Calculated properties

Task: estimate the r²SCAN result for LaScNiP2 (P6_3mc).
Answer: Pugh's ratio B/G 1.59, P-wave velocity V_P 6.20 km/s, shear wave velocity 3.63 km/s, mean sound velocity v_m 4.03 km/s, Debye temperature 449 K and κ_min 1.1 W/mK

Task: estimate the r²SCAN result for CuMnGaSe3 (Cm).
Answer: Pugh's ratio B/G 2.70, P-wave velocity V_P 4.26 km/s, shear wave velocity 2.12 km/s, mean sound velocity v_m 2.38 km/s, Debye temperature 250 K and κ_min 0.59 W/mK

Task: estimate the r²SCAN result for Ti4Mo2Si5 (Ibam) (remark: metallic, and in good metals electrons carry most of the heat).
Answer: Pugh's ratio B/G 1.47, P-wave velocity V_P 7.99 km/s, shear wave velocity 4.77 km/s, mean sound velocity v_m 5.28 km/s, Debye temperature 645 K and κ_min 1.6 W/mK

Task: estimate the r²SCAN result for ordered Ba0.5Ca0.5B6 (Fm-3m) (remark: metallic, and in good metals electrons carry most of the heat).
Answer: Pugh's ratio B/G 1.28, P-wave velocity V_P 9.55 km/s, shear wave velocity 5.91 km/s, mean sound velocity v_m 6.52 km/s, Debye temperature 882 K and κ_min 2.5 W/mK

Task: estimate the r²SCAN result for Au3Zn (R2) (remark: metallic, and in good metals electrons carry most of the heat).
Answer: Pugh's ratio B/G 4.17, P-wave velocity V_P 3.41 km/s, shear wave velocity 1.45 km/s, mean sound velocity v_m 1.64 km/s, Debye temperature 192 K and κ_min 0.54 W/mK

Q: What does r²SCAN+rVV10 give for Sr2CaSb2 (P-3m1)?
A: The Pugh's ratio B/G is 2.35, the P-wave velocity V_P is 3.59 km/s, the shear wave velocity is 1.87 km/s, the mean sound velocity v_m is 2.09 km/s, the Debye temperature is 188 K and the κ_min is 0.37 W/mK.

Task: estimate the r²SCAN+rVV10 result for Ba2NiPdSb2 (P-6m2) (remark: metallic, and in good metals electrons carry most of the heat).
Answer: Pugh's ratio B/G 2.32, P-wave velocity V_P 3.72 km/s, shear wave velocity 1.94 km/s, mean sound velocity v_m 2.18 km/s, Debye temperature 211 K and κ_min 0.45 W/mK

Task: estimate the r²SCAN+rVV10 result for La6Ge2PS3 (C2/m) (remark: metallic, and in good metals electrons carry most of the heat).
Answer: Pugh's ratio B/G 1.68, P-wave velocity V_P 4.84 km/s, shear wave velocity 2.79 km/s, mean sound velocity v_m 3.09 km/s, Debye temperature 304 K and κ_min 0.63 W/mK

Task: estimate the r²SCAN result for KSb(PO4)2 (R-3).
Answer: Pugh's ratio B/G 0.98, P-wave velocity V_P 4.43 km/s, shear wave velocity 2.91 km/s, mean sound velocity v_m 3.19 km/s, Debye temperature 394 K and κ_min 0.98 W/mK

Q: What does r²SCAN give for Na3Ag3W2O6F6 (R-3)?
A: The Pugh's ratio B/G is 3.88, the P-wave velocity V_P is 3.60 km/s, the shear wave velocity is 1.58 km/s, the mean sound velocity v_m is 1.78 km/s, the Debye temperature is 223 K and the κ_min is 0.66 W/mK.

Q: What does r²SCAN give for ZnSnTeO6 (P321)?
A: The Pugh's ratio B/G is 2.45, the P-wave velocity V_P is 6.16 km/s, the shear wave velocity is 3.17 km/s, the mean sound velocity v_m is 3.55 km/s, the Debye temperature is 467 K and the κ_min is 1.4 W/mK.

Task: estimate the r²SCAN result for FeCo3 (I4/mmm) (remark: metallic, and in good metals electrons carry most of the heat).
Answer: Pugh's ratio B/G 3.04, P-wave velocity V_P 5.77 km/s, shear wave velocity 2.76 km/s, mean sound velocity v_m 3.10 km/s, Debye temperature 415 K and κ_min 1.3 W/mK

Q: What does r²SCAN give for LaInS3 (P21/m)?
A: The Pugh's ratio B/G is 2.30, the P-wave velocity V_P is 4.78 km/s, the shear wave velocity is 2.51 km/s, the mean sound velocity v_m is 2.81 km/s, the Debye temperature is 290 K and the κ_min is 0.66 W/mK.

Task: estimate the r²SCAN+U result for LaCu3Fe4O12 (Im-3).
Answer: Pugh's ratio B/G 2.01, P-wave velocity V_P 7.53 km/s, shear wave velocity 4.12 km/s, mean sound velocity v_m 4.59 km/s, Debye temperature 630 K and κ_min 1.9 W/mK

Task: estimate the r²SCAN result for Ti2NiPdCu2In2 (P-4m2) (remark: metallic, and in good metals electrons carry most of the heat).
Answer: Pugh's ratio B/G 3.29, P-wave velocity V_P 4.94 km/s, shear wave velocity 2.30 km/s, mean sound velocity v_m 2.59 km/s, Debye temperature 312 K and κ_min 0.87 W/mK

Q: What does r²SCAN give for Ca4DyO(BO3)3 (Cm)?
A: The Pugh's ratio B/G is 2.45, the P-wave velocity V_P is 6.65 km/s, the shear wave velocity is 3.42 km/s, the mean sound velocity v_m is 3.83 km/s, the Debye temperature is 494 K and the κ_min is 1.4 W/mK.